DFT results

Within r2SCAN meta-GGA, Ta2FeCoPt4 [Cmmm] is found to have a conventional cell volume (16 atoms) of 235.4 Å³.